Simulation summary

## chalcopyrite BeSnN2, T = 300 K
DFT-r2SCAN results
phononic part of the thermal conductivity: 26 W/m-K
lattice thermal conductivity κ_pure of isotopically pure material: 29 W/m-K
polycrystalline lattice thermal conductivity (100 nm grain size): 12 W/m-K
lattice contribution to the thermal diffusivity: 11 mm²/s
C_V: 2.46 MJ/(m³ K)
heat-capacity-weighted anharmonic phonon linewidth as a percentage of frequency: 0.49